Calculated properties

GGA-PBE run on alpha-cristobalite SiO₂ finished: conventional cell volume = 182.7 Å³, number of formula units Z = 4, volume per atom = 15.22 Å³
WC run on LaYAl₂O₆ in R32, rhombohedral finished: cell volume (hexagonal axes) = 315.4 Å³, number of atoms in the cell = 30